DFT results

r²SCAN, for the best-conducting or the mean polarisation predicts that Ti2Nb5Mo4 (space group I4/mmm) (remark: above a zero of ε1 at 3.36 eV that is too damped to count) has an E_pl of the lowest plasmon mode (best-conducting or average polarization) of 10.98 eV.
r²SCAN+D4, for the best-conducting or the mean polarisation gives Ag13Cd3 (space group Amm2) an E_pl of the lowest plasmon mode (best-conducting or average polarization) of 6.99 eV.